Computed values

Within r2SCAN, harmonic, LiO2 in P63/mmc is found to have a maximum phonon wavenumber at the r2SCAN level of 1283 cm⁻¹, a lowest wavenumber of the cell-doubling phonons calculated with r2SCAN (negative if imaginary) of 41 cm⁻¹, a r2SCAN ratio of the top to the bottom of the first phonon gap (1 if gapless) of 2.23 and a volumetric heat capacity at 298 K in the harmonic approximation (r2SCAN) of 3.55 MJ/(m³·K).